## ZrCuAg [I4mm]
r2SCAN results
volume of the unit cell: 102.4 Å³
number of atoms in the cell: 6

## γ-CuI [#216]
r2SCAN+rVV10 results
conventional cell volume (8 atoms): 213.8 Å³
volume per atom: 26.73 Å³

## chalcopyrite CuGaSe2 [I-42d]
HSE06 results
volume of the unit cell (16 atoms): 354.7 Å³

## spinel In₂ZnO₄
vdW-DF-cx results
volume of the unit cell: 730.2 Å³
number of formula units Z: 8
volume per atom: 13.04 Å³

## Bi₃Mg₄K [#166]
r2SCAN results
volume of the conventional unit cell (hexagonal axes, 24 atoms): 770.0 Å³

## Ga₄Ca₅Ge [#123]
HISS+SOC results
unit cell volume (Z = 1): 246.7 Å³

## KBr [Pm-3m]
PET-MAD-S 1.6 (machine-learned potential) results
unit-cell volume (Z = 1): 63.27 Å³

## Fe₃Mg₃As₄ [#215]
PET-OMat-S (machine-learned potential) results
remark: not the ground state
cell volume V (10 atoms): 185.2 Å³